Computed values

## AlSb in P4₂/mnm, #136, evaluated at temperature T = 600 K
r²SCAN+rVV10 results
3rd-order/2nd-order force ratio in percent for thermal displacements with classical statistics: 26
percent of heat-carrying phonon scattering due to four-phonon processes: 24
off-diagonal contribution to lattice thermal conductivity in percent: 1

## Au7P10I in P-31m, at 600 K
r2SCAN results
3rd-order/2nd-order force ratio in percent for thermal displacements with classical statistics: 23
percent of heat-carrying phonon scattering due to four-phonon processes: 36
off-diagonal contribution to lattice thermal conductivity in percent: 10

## Co₂MnS₄ in Fd3̄m, #227, evaluated at temperature T = 300 K
r2SCAN results
3rd-order/2nd-order force ratio in percent for thermal displacements with classical statistics: 16
percent of heat-carrying phonon scattering due to four-phonon processes: 4
off-diagonal contribution to lattice thermal conductivity in percent: 2

## Ca₂MgFe(CO₃)₄ in P1̄, #2, evaluated at temperature T = 300 K
r²SCAN+U results
3rd-order/2nd-order force ratio in percent for thermal displacements with classical statistics: 13
percent of heat-carrying phonon scattering due to four-phonon processes: 18
off-diagonal contribution to lattice thermal conductivity in percent: 14